| Formula | Symmetry | Case | Theory | Remark | Result | experimental value |
|---|---|---|---|---|---|---|
| chalcopyrite ZnSiSb2 | - | temperature: 300 | r²SCAN+rVV10 | - | lattice thermal conductivity in its best direction at 300 K by the Boltzmann equation in r2SCAN 21.87 W/(m K); mean lattice thermal conductivity with one isotope of each element at 300 K by the Boltzmann equation in r2SCAN 22.00 W/(m K); share of the heat-carrying phonons' scattering that is by four-phonon collisions at 300 K by the Boltzmann equation in r2SCAN 14.7 %; free path beyond which half of the heat is carried at 300 K by the Boltzmann equation in r2SCAN 444.4 nm; lattice thermal conductivity along a at 300 K by the Boltzmann equation in r2SCAN 21.87 W/(m K); lattice thermal conductivity along b at 300 K by the Boltzmann equation in r2SCAN 21.87 W/(m K) | - |
| La2ZrSe5 | Pnma | - | r²SCAN+rVV10 | - | lattice thermal conductivity in its best direction at 300 K by the Boltzmann equation in r2SCAN 1.99 W/(m K) | - |
| Ge2Te3 | C2/m | temperature: 300 | r²SCAN+rVV10 | - | lattice thermal conductivity in its best direction at 300 K by the Boltzmann equation in r2SCAN 0.87 W/(m K); mean lattice thermal conductivity with one isotope of each element at 300 K by the Boltzmann equation in r2SCAN 0.65 W/(m K); share of the heat-carrying phonons' scattering that is by four-phonon collisions at 300 K by the Boltzmann equation in r2SCAN 21.1 %; free path beyond which half of the heat is carried at 300 K by the Boltzmann equation in r2SCAN 6.2 nm; lattice thermal conductivity along a at 300 K by the Boltzmann equation in r2SCAN 0.71 W/(m K); lattice thermal conductivity along b at 300 K by the Boltzmann equation in r2SCAN 0.87 W/(m K) | - |
| BaZnS2 | Pnma | - | r²SCAN+rVV10 | - | lattice thermal conductivity in its best direction at 300 K by the Boltzmann equation in r2SCAN 2.07 W/(m K) | - |
| Sc2In4O9 | P-3c1 | - | r²SCAN | - | lattice thermal conductivity in its best direction at 300 K by the Boltzmann equation in r2SCAN 10.42 W/(m K); rise in the lattice thermal conductivity in r2SCAN at 300 K with one isotope of each element 0.5 % | - |
| LiIn5S8 | F-43m | - | r²SCAN | - | lattice thermal conductivity in its best direction at 300 K by the Boltzmann equation in r2SCAN 3.90 W/(m K) | - |
| HfNF | P21/c | - | r²SCAN | - | lattice thermal conductivity in its best direction at 300 K by the Boltzmann equation in r2SCAN 8.26 W/(m K) | - |
| diantimony tritelluride | P-3m1 | temperature: 300 | r²SCAN+rVV10 | - | lattice thermal conductivity in its best direction at 300 K by the Boltzmann equation in r2SCAN 2.27 W/(m K); mean lattice thermal conductivity with one isotope of each element at 300 K by the Boltzmann equation in r2SCAN 1.70 W/(m K); share of the heat-carrying phonons' scattering that is by four-phonon collisions at 300 K by the Boltzmann equation in r2SCAN 8.6 %; free path beyond which half of the heat is carried at 300 K by the Boltzmann equation in r2SCAN 19.8 nm; lattice thermal conductivity along a at 300 K by the Boltzmann equation in r2SCAN 2.27 W/(m K); lattice thermal conductivity along b at 300 K by the Boltzmann equation in r2SCAN 2.27 W/(m K) | Sb2Te3 (R-3m): thermal conductivity = 4 W/(m K) (in the basal plane, bulk, approximate) |
| Cd2GeSe4 | I-42m | - | r²SCAN+rVV10 | - | lattice thermal conductivity in its best direction at 300 K by the Boltzmann equation in r2SCAN 3.55 W/(m K) | - |
| Ag2NiF6 | P2_1/c | temperature: 300 | r²SCAN | without scattering by electrons or spins | lattice thermal conductivity in its best direction at 300 K by the Boltzmann equation in r2SCAN 2.30 W/(m K); mean lattice thermal conductivity with one isotope of each element at 300 K by the Boltzmann equation in r2SCAN 1.91 W/(m K); lattice thermal conductivity along a at 300 K by the Boltzmann equation in r2SCAN 2.00 W/(m K); lattice thermal conductivity along b at 300 K by the Boltzmann equation in r2SCAN 2.02 W/(m K); lattice thermal conductivity along c at 300 K by the Boltzmann equation in r2SCAN 1.67 W/(m K) | - |
| Mg2CdZnO4 | I-42m | - | r²SCAN | - | lattice thermal conductivity in its best direction at 300 K by the Boltzmann equation in r2SCAN 25.45 W/(m K) | - |
| Cs3YSb2 | Ibam | temperature: 300 | r²SCAN | - | lattice thermal conductivity in its best direction at 300 K by the Boltzmann equation in r2SCAN 0.67 W/(m K); mean lattice thermal conductivity with one isotope of each element at 300 K by the Boltzmann equation in r2SCAN 0.47 W/(m K); share of the heat-carrying phonons' scattering that is by four-phonon collisions at 300 K by the Boltzmann equation in r2SCAN 14.6 %; free path beyond which half of the heat is carried at 300 K by the Boltzmann equation in r2SCAN 9.0 nm; lattice thermal conductivity along a at 300 K by the Boltzmann equation in r2SCAN 0.37 W/(m K); lattice thermal conductivity along b at 300 K by the Boltzmann equation in r2SCAN 0.37 W/(m K) | - |